compound & symmetry & measured & theory & result \\
\hline
HfWTi2C4 & Pmmm & - & PBEsol+DMFT & electronic heat capacity coefficient γ 7.016 mJ/(mol K²) \\
ordered Ti₀.₅Hf₀.₅S₀.₅Se₁.₅ & P3m1, no. 156 & - & PBEsol+DMFT & electronic heat capacity coefficient γ 0.441 mJ/(mol K²) \\
rubidium molybdenum arsenide (Rb₂Mo₃As₃) & P6̄m2, no. 187 & - & r²SCAN+rVV10 & energy above hull 0.0 meV/atom; cohesive energy 4.02 eV/atom; states at Fermi level 0.35 per eV per atom; unenhanced Sommerfeld coefficient 6.56 mJ/(mol K²); density 5.46 g/cm³ \\
intermetallic NiInSn & Ima2, no. 46 & - & PBEsol+DMFT & electronic heat capacity coefficient γ 4.032 mJ/(mol K²) \\
Si₂BP & I4̄2d, no. 122 & - & a learned potential, harmonic, at constant volume, without any electrons' part, on a structure that the potential relaxed and DFT didn't & harmonic heat capacity at 298 K by a learned potential 69.2 J/(mol K) \\
ordered Hg₀.₅Zn₀.₅Te & I4̄2d, no. 122 & - & r²SCAN+rVV10 & vibrational entropy (50 K) 21.6 J/(mol K); vibrational entropy (100 K) 44.6 J/(mol K); vibrational entropy (200 K) 75.2 J/(mol K); vibrational entropy (298 K) 94.4 J/(mol K); vibrational entropy (600 K) 128.6 J/(mol K); vibrational entropy (1000 K) 154.0 J/(mol K) \\
ZnIrTeO6 & P-31c & - & r²SCAN & vibrational entropy (50 K) 10.8 J/(mol K); vibrational entropy (100 K) 41.4 J/(mol K); vibrational entropy (200 K) 108.0 J/(mol K); vibrational entropy (298 K) 167.4 J/(mol K); vibrational entropy (600 K) 300.6 J/(mol K); vibrational entropy (1000 K) 409.5 J/(mol K) \\
Y2ZnAl2 & Immm & - & r²SCAN & energy above hull 81 meV/atom; cohesive energy 3.80 eV/atom; states at Fermi level 0.63 per eV per atom; unenhanced Sommerfeld coefficient 7.40 mJ/(mol K²); density 4.44 g/cm³ \\
magnesium manganese oxide (Mg₂Mn₃O₈) & C2/m, no. 12 & - & r²SCAN+U & isochoric heat capacity (50 K) 13 J/(mol K); isochoric heat capacity (100 K) 60 J/(mol K); isochoric heat capacity (200 K) 164 J/(mol K); isochoric heat capacity (298 K) 228 J/(mol K); isochoric heat capacity (600 K) 294 J/(mol K); isochoric heat capacity (1000 K) 313 J/(mol K) \\
NiTeSe & Cm, no. 8 & NiTeSe (kitkaite, P-3m1): density = 7.22 g/cm³ (measured specific gravity) & r²SCAN+rVV10 & energy above hull 32 meV/atom; cohesive energy 3.64 eV/atom; states at Fermi level 0.42 per eV per atom; unenhanced Sommerfeld coefficient 2.97 mJ/(mol K²); density 6.98 g/cm³; formation energy with spin-orbit coupling -0.263 eV/atom \\
intermetallic BaSrMgAg & Amm2, no. 38 & - & r²SCAN & energy above hull 51 meV/atom; cohesive energy 2.23 eV/atom; states at Fermi level 0.70 per eV per atom; unenhanced Sommerfeld coefficient 6.56 mJ/(mol K²); density 3.86 g/cm³ \\
magnesium chromium nitride (Mg₂CrN₃) & C2/c, no. 15 & - & PBEsol+DMFT & electronic heat capacity coefficient γ 50.520 mJ/(mol K²) \\
ytterbium rhodium oxide (YbRhO₃) & Cmcm, no. 63 & - & r²SCAN & energy above hull 23 meV/atom; cohesive energy 5.40 eV/atom; states at Fermi level 0.56 per eV per atom; unenhanced Sommerfeld coefficient 6.60 mJ/(mol K²); density 9.86 g/cm³; formation energy with spin-orbit coupling -2.226 eV/atom \\
calcium lanthanum silicide (CaLa₂Si₂) & P4/mbm, no. 127 & - & r²SCAN & energy above hull 0.0 meV/atom; cohesive energy 4.61 eV/atom; states at Fermi level 0.34 per eV per atom; unenhanced Sommerfeld coefficient 4.00 mJ/(mol K²); density 4.48 g/cm³ \\
molybdenum gallium antimonide (MoGaSb) & I4mm, no. 107 & - & PBEsol+DMFT & electronic heat capacity coefficient γ 1.071 mJ/(mol K²) \\
intermetallic Ti₆PtAl₂ & P6̄2m, no. 189 & - & r²SCAN & energy above hull 67 meV/atom; cohesive energy 5.01 eV/atom; states at Fermi level 0.89 per eV per atom; unenhanced Sommerfeld coefficient 18.81 mJ/(mol K²); density 5.89 g/cm³; formation energy with spin-orbit coupling -0.458 eV/atom \\